Simulation summary

According to r2SCAN meta-GGA, In6Ba2Ge3 in P-62m, No. 189 has a 5p orbital population per Ba atom (occupied states) of 6.0, a centroid of the occupied Ba 5p PDOS (EF = 0) of -14.21 eV, a 5s orbital population per In atom (occupied states) of 1.2, a centroid of the occupied In 5s PDOS (EF = 0) of -5.37 eV, a 5p orbital population per In atom (occupied states) of 1.9 and a centroid of the occupied In 5p PDOS (EF = 0) of -3.75 eV.
According to HSE06 hybrid DFT, Zr2PaTl2Se6 in C2/m, No. 12 has a calculated Eg of 0.00 eV.
At the r²SCAN+rVV10 with HSE06 band edges level, O_Cl in TaI2Cl3 in P-1, No. 2 (2i site at (0.1, 0.78, 0.61)) shows an emission FWHM at 300 K for electron capture in charge state 0 of 0.43 eV.
At the the RPA on formation and cohesion (on r²SCAN's orbitals) level, β-PbO2 in P4_2/mnm, No. 136 shows an E_coh (RPA) of 3.58 eV per atom and a RPA formation energy of -0.94 eV per atom. When PbO2 (P42/mnm) is measured, the cohesive energy is 970.7 kJ/mol (standard enthalpy of atomisation at 298 K) and the formation enthalpy is -277.4 kJ/mol, or -0.9584 eV/atom (plattnerite, 298.15 K).
According to r2SCAN meta-GGA, AlIrCoNb in F-43m, No. 216 has an avg. Bader charge (Nb) of 1.33 e, an avg. Bader charge (Co) of -0.41 e, an avg. Bader charge (Ir) of -2.79 e and an avg. Bader charge (Al) of 1.87 e.
According to r2SCAN meta-GGA, Gd3IO8 in Cmcm has a nearest-neighbour I–O distance of 1.85 angstrom and a nearest-neighbour Gd–O distance of 2.24 angstrom.
At the r²SCAN+rVV10 level, AgK2Fr3Sb2 in R-3m, No. 166 shows an electron eff. mass (ab plane) of 0.18 m_e and a me* along c of 0.16 m_e.
At the r2SCAN meta-GGA level, Sc3FeAl3Sn2 in P-62m shows a magnetic moment per atom of 0.00 μB/atom.
At the r2SCAN meta-GGA level, PtNi2Mn in I-4m2, No. 119 shows a density of states at the Fermi level of 1.16 per eV per atom.
At the r²SCAN+rVV10 shifted to the HSE06 gap level, Cs3P2Cl9 in P-3m1, No. 164 shows an index of refraction at 589 nm for light polarized perpendicular to the c-axis of 2.22 and a refractive index along the c axis at 589 nm of 2.19.
According to r²SCAN with HSE06 band edges, F_O in UCaBa2O6 in C2/m, No. 12 (4i site at (0.27, 0, 0.19)) has an E_ZPL (hole capture, initial charge 0) of 2.72 eV, a Franck–Condon shift for hole capture at charge 0 of 0.84 eV, a mean phonon energy Eph for capture of a hole by the 0 charge state of 78 meV, a lower bound to the Huang-Rhys S factor for hole capture at a centre in charge state 0 of 10.7, a classical activation barrier to radiationless hole capture at a centre of charge 0 of 1.06 eV and a PL peak position for radiative hole capture by the 0 charge state of 1.89 eV.
At the r2SCAN meta-GGA level, FeGe3 in P-1, No. 2 shows a shear modulus of 45 GPa.
According to r2SCAN meta-GGA, Ag2ZnGa3 in Pmm2 has a volume per atom of 17.4 Å3/atom.
At the Boltzmann equation in PET-MAD, on a structure that the potential relaxed and DFT didn't level, CuCsGeTe2Se in P4cc, No. 103 (temperature: 300) shows a mean lattice thermal conductivity κL at 300 K (BTE, machine learning potential) of 0.29 W m-1 K-1, a κL along the highest-κL direction (BTE, MLIP, 300 K) of 0.44 W m-1 K-1, a Boltzmann-transport lattice thermal conductivity κl along the poorest-conducting direction at 300 K from a machine-learned force field of 0.21 W m-1 K-1, a κph anisotropy ratio (max/min, 300 K, MLFF + BTE) of 2.08, a mean lattice contribution to the thermal conductivity at 300 K with all elements monoisotopic (Boltzmann equation, machine-learnt potential) of 0.29 W m-1 K-1 and an average phonon linewidth-to-frequency ratio at 300 K from the Boltzmann transport equation with a machine-learned interatomic potential of 7.61 %.
According to HSE06+SOC, Ni2BaS4 in P2_1/m, No. 11 has a 900 K intrinsic carrier concentration of 1.7e+15 cm^-3.
According to r2SCAN meta-GGA, the In_Hf-Ba_Hf associate in m-HfO2 has an Eb for Ba_Hf^{2-} + In_Hf^{1-} -> (Ba_Hf–In_Hf)^{3-} (isolated defects minus complex) of -0.09 eV.
At the r2SCAN meta-GGA level, Zn9Pt2Ca in I4_1/amd, No. 141 shows an electric field gradient Vzz at Ca of 0.08 ×10²¹ V/m², a (Vxx − Vyy)/Vzz at the Ca site of 0.00, a magnitude of e²qQ/h at the Ca site of 0.075 MHz and a max. NQR freq. (Ca) of 0.016 MHz.
At the r2SCAN meta-GGA level, La3Pd7Ga4 in C2/m shows a N_5d(EF) of La in states/(eV·La atom) of 0.60, a N_4f(EF) of La in states/(eV·La atom) of 0.085, a N_4d(EF) of Pd in states/(eV·Pd atom) of 0.20, a N_4s(EF) of Ga in states/(eV·Ga atom) of 0.045 and a N_4p(EF) of Ga in states/(eV·Ga atom) of 0.57.
At the r2SCAN meta-GGA level, MgSrBaAs2 in Cmc2_1, No. 36 (remark: signs depend on the cell's orientation) shows a second-order nonlinear coefficient d33 of -21.9 pm/V, a second-order nonlinear coefficient d32 of 5.31 pm/V and a second-order nonlinear coefficient d31 of 1.69 pm/V.
At the MACE-MPA-0 (machine-learned potential) level, ordered Mg0.6Zn0.4Se in I-4m2, No. 119 (uniaxial [110] strain of +1%) shows a strain energy of 0.265 meV per atom and a σ (uniaxial, tension positive) of 0.336 GPa.
At the r2SCAN meta-GGA level, AlCu4Zr5 in P4/mmm, No. 123 shows a spectral extent of optical hyperbolicity of 0.00 eV and an average imaginary part of the interband relative permittivity (800–2500 nm) of 39.
At the HSE06+D3 level, In2PtTe5 in R-3m, No. 166 shows a calculated density of 8.39 g/cm³.
At the r2SCAN meta-GGA level, Sn4IrNi3La2 in P-4m2, No. 115 shows a plasma energy of 3.84 eV, a r.m.s. Fermi speed of 4.70 ×10⁵ m/s, an electrical resistivity times electron MFP of 16.6 ×10⁻¹⁶ Ω m², a smallest intraband plasma frequency of 3.16 eV, a largest intraband plasma frequency of 4.14 eV and a ρλ along the most favorable axis of 14.4 ×10⁻¹⁶ Ω m².
At the r²SCAN with HSE06 band edges level, Co_Ga in Ga2Na8O7 in P2_1/c, No. 14 (on the 4e position, fractional coordinates 0.19, 0.72, 0.15) shows a zero-phonon line energy E_ZPL for capture of an electron by the defect with charge +1 of 2.14 eV, a reorganization energy for electron capture by the q = +1 defect of 1.00 eV, a mean energy of the phonons coupled to electron capture by a center of charge +1 of 63 meV, a HR factor S, lower limit (e⁻ capture, charge state +1) of 15.8 and a peak photon energy emitted if electron capture by the +1 charge state is radiative of 1.14 eV.